DFT results

SCAN+rVV10 run on orthorhombic As1 Ir1 O8 Tl2 (space group Cmmm, orthorhombic) finished: unit cell volume = 293.4 Å³, number of formula units Z = 2
r2SCAN run on Lu2TiO5 (space group Cmcm) finished: volume of the unit cell (32 atoms) = 443.5 Å³
r²SCAN+rVV10 run on Cr3VCl2F6 (space group C2/m) finished: cell volume V (24 atoms) = 379.0 Å³
r2SCAN run on perovskite BiRhO3 finished: cell volume V (Z = 4) = 244.2 Å³
PBE+U run on orthorhombic Cr1 Hf1 Mn2 O6 (space group Pmm2, orthorhombic) finished: cell volume = 130.5 Å³, number of atoms in the cell = 10
r²SCAN+U run on tetragonal La4 Na1 S5 (space group I4/m, tetragonal) finished: volume of the conventional unit cell = 505.4 Å³, number of formula units Z = 2
r2SCAN run on Mg4HgS5 (space group I4/m) finished: unit-cell volume = 369.2 Å³, number of formula units Z = 2
PBEsol run on tetragonal Na1 O6 Sn2 Y1 (space group P4/mmm, tetragonal) finished: unit cell volume = 128.6 Å³, number of atoms in the cell = 10
r²SCAN+D3(BJ) run on triclinic As3 P1 (space group P-1, triclinic) finished: conventional cell volume = 179.7 Å³, number of formula units Z = 2
rVV10 run on rhombohedral S1 Te1 Ti1 (space group R-3m, rhombohedral) finished: unit cell volume (hexagonal axes) = 436.1 Å³, number of atoms in the cell = 18
LDA run on orthorhombic Cl2 F3 I1 Si1 (space group Cmce, orthorhombic) (remark: doubtful: it relaxed to a cell whose proportions differ from the given one's by over 8%) finished: cell volume V (Z = 8) = 1076 Å³, volume per atom = 19.22 Å³
r²SCAN+rVV10 run on cubic Br2 Hg3 Te2 (space group I213, cubic) finished: unit cell volume = 877.8 Å³, number of formula units Z = 4
r2SCAN run on tetragonal La3 N6 Ti2 (space group I4/mmm, tetragonal) finished: unit-cell volume = 320.1 Å³, number of formula units Z = 2, volume per atom = 14.55 Å³
PET-OMAD-S (machine-learned potential) run on rhombohedral Al7 As6 Sb1 (space group R3m, rhombohedral) finished: unit cell volume (hexagonal axes, Z = 3) = 995.7 Å³
HSE06 run on orthorhombic In1 Li1 Mg14 S15 Se1 (space group Amm2, orthorhombic) finished: unit cell volume (64 atoms) = 1141 Å³
SevenNet-l3i5 (machine-learned potential) run on 4H-SiC finished: unit cell volume = 83.94 Å³, number of formula units Z = 4
HSE06 run on K3GaP2 (space group C2/c) finished: conventional cell volume (24 atoms) = 899.1 Å³
MACE-MPA-0 (machine-learned potential) run on tetragonal Cs2 Ga1 I6 In1 (space group P4/mmm, tetragonal) finished: unit-cell volume = 447.6 Å³, number of formula units Z = 1
r2SCAN run on trigonal Hg1 Se4 Te2 Zn5 (space group P31m, trigonal) finished: cell volume V (12 atoms) = 308.1 Å³, volume per atom = 25.67 Å³
vdW-DF2 run on monoclinic Cu1 Mg1 Zn1 (space group Pm, monoclinic) finished: unit cell volume (6 atoms) = 100.4 Å³
PBE run on cubic Laves phase YCo2 (space group Fd-3m, cubic) finished: volume of the unit cell (Z = 8) = 370.1 Å³
HISS run on Al4SbAs3 (space group P21) finished: volume of the conventional unit cell = 355.0 Å³, number of formula units Z = 2
HSE06 run on YRh2Sn (space group I4/mmm) finished: volume of the unit cell = 142.6 Å³, number of atoms in the cell = 8
r²SCAN+rVV10 run on orthorhombic K1 Pd1 Rb1 Se2 (space group Imm2, orthorhombic) finished: volume of the unit cell (10 atoms) = 277.3 Å³